1. ordered Si1.5Ge1.5N4 in Cc: PBEsol mean electronic relative permittivity 4.738, long-wavelength refractive index (mean over directions) 2.177
2. RuSe2 in Pa-3, T/K = 600: r2SCAN frequency below which heat is carried in 100 nm grains (50%) 116 cm-1, frequency below which heat is carried in 100 nm grains (90%) 194 cm-1
3. tetragonal niobium arsenide (001)/silica(001) [P41212]: r2SCAN+rVV10 shortest distance across 2.16 Å
4. Sr4InP in P4/mmm: r2SCAN absorption of a small sphere in water (400 to 700 nm) 14 μm²/μm³, absorption of a small sphere in water (700 to 1350 nm) 7.0 μm²/μm³
5. CsC2O2 in C2/m: r2SCAN field gradient Vzz (Cs) 2.97 ×10²¹ V/m², field gradient's asymmetry (Cs) 0.87, quadrupole coupling size (Cs) 0.247 MHz, highest NQR line (Cs) 0.049 MHz, field gradient Vzz (C) 3.45 ×10²¹ V/m², field gradient's asymmetry (C) 0.43
6. Ba4CuO4 in I4/mmm, no spin: r2SCAN formation energy -2.4 eV per atom
7. C15 NbCo2 in Fd-3m: r2SCAN bulk modulus 211 GPa
8. trigonal calcium metaantimonate (10-12)/cubic carbon(100): r2SCAN+rVV10 work of separation 1.50 J/m², shortest distance across 1.38 Å, interface dipole 0.35 eV
9. Mn2Ga2Si in P-3m1: r2SCAN interband ε2 (0.5 eV) 43, interband ε2 (0.75 eV) 28, interband ε2 (1 eV) 16, interband ε2 (1.25 eV) 18, interband ε2 (1.5 eV) 22, interband ε2 (2 eV) 18
10. beta-MnS: r2SCAN electron density of states mass 1.1 m_e, effective density of conduction states at 300 K 3.1e+19 per cm³, distance to the next conduction band of its spin 0.60 eV, hole mass 3.9 m_e, hole density of states mass 8.9 m_e, effective density of valence states at 300 K 6.7e+20 per cm³
11. Zr2TiTe6 in C2/m, atomically thin sheet, number of layers: 2: rVV10 cleavage energy 0.5 J/m²
12. V5CrGe2 in P-4m2: r2SCAN (remark: metallic, and in good metals electrons carry most of the heat) bulk over shear modulus 1.82, longitudinal sound speed 6.49 km/s, transverse sound speed 3.66 km/s, mean sound speed 4.07 km/s, Debye temperature 514 K, minimum lattice thermal conductivity 1.4 W/(m K)
13. CdPb3Se3Te in R3m: PBEsol lowest optical phonon at the zone centre (negative if imaginary) 32.00 cm⁻¹, mean electronic relative permittivity 13.38, long-wavelength refractive index (mean over directions) 3.658
14. K2AcPuTe4 in P2/m: r2SCAN+rVV10 shifted to the HSE06 gap calculated onset above band gap 0.23 eV, onset of direct absorption at 10 per μm 3.46 eV, direct absorption at 589 nm 0.00 per μm, efficiency of an ideal solar cell 0.5 μm thick by direct absorption 12.5 %
15. a-Si0.48Ge0.2Al0.17Ca0.15Ox: r2SCAN+rVV10 (remark: a learned potential made the glass) density 2.849 g/cm³, Young's modulus 65.594 GPa, mean coordination of the cations 4.371, mean bond length 1.843 Å, formation energy -2.787 eV/atom
16. BaPdAgGe2 in I-4m2: r2SCAN electrons per atom (filled shells, Ba 5p) 6.0, band centre from the Fermi level (filled shells, Ba 5p) -13.20 eV, electrons per atom (filled shells, Pd 4d) 9.4, band centre from the Fermi level (filled shells, Pd 4d) -2.85 eV, electrons per atom (filled shells, Ag 4d) 9.8, band centre from the Fermi level (filled shells, Ag 4d) -5.13 eV